Computed values

HSE06 hybrid DFT predicts that O17V9 [P-1, triclinic] (ε_biax = +1.5% in the (001) plane, all other strains zero) has a magnetic moment of 0.4 μ_B/atom.
r2SCAN+U gives Fe2O7Y2 [Fd-3m, cubic] a magnetic moment of 0.7 μ_B/atom.
r2SCAN meta-GGA predicts that Ba2Pd9Sb3 [C2/c, monoclinic] has a magnetic moment of 0.0 μ_B/atom.
HISS predicts that Co2Fe7Ge2Mn5 [Pm, monoclinic] has a magnetic moment of 2.7 μ_B/atom.
r2SCAN meta-GGA gives Fe8HfY3 [R3m, rhombohedral] a magnetic moment of 1.2 μ_B/atom.
optB86b-vdW gives Co2FeNi2Pt5 [P2/m, monoclinic] a magnetic moment of 1.0 μ_B/atom.
r2SCAN meta-GGA gives Cu2SiY [P3m1, trigonal] a magnetic moment of 0.0 μ_B/atom.
r2SCAN meta-GGA predicts that F8K2NpSr [Pmmm, orthorhombic] has a magnetic moment of 0.2 μ_B/atom.